## WV4 (space group No. 87)
r²SCAN results
density of states N(E) averaged over approximately EF ± 0.2 eV: 1.330 states/eV per atom

## Ga2Zn3Ag3 (space group No. 12)
HISS results
density of states N(E) averaged over approximately EF ± 0.2 eV: 0.225 states/eV per atom

## Pb2Cu2ScCa (space group No. 164)
GGA-PBEsol results
density of states N(E) averaged over approximately EF ± 0.2 eV: 0.486 states/eV per atom

## Heusler GaMnCo2, +1.6% uniaxial strain along [110]
GGA-PBEsol results
density of states N(E) averaged over approximately EF ± 0.2 eV: 0.572 states/eV per atom
average Fermi velocity: 1.880 10⁵ m/s
DOS spin polarization near EF: 73.58 %
largest on-site spin moment: 2.648 μB
strain energy: 2.168 meV per atom
axial stress under uniaxial loading (tensile positive): 4.030 GPa
expt.: unstrained GaMnCo2 (L21, Fm-3m): ordered moment = 3 μB (for Mn)